1. Br2CdCs2F2 [No. 139]: r²SCAN+rVV10 5p-projected electron count per Cs site in the occupied bands 6.0, centroid of the occupied Cs 5p PDOS (E_VBM = 0) -5.70 eV, 4d-projected electron count per Cd site in the occupied bands 10, centroid of the occupied Cd 4d PDOS (E_VBM = 0) -6.36 eV, 4p-projected electron count per Br site in the occupied bands 5.7, centroid of the occupied Br 4p PDOS (E_VBM = 0) -0.58 eV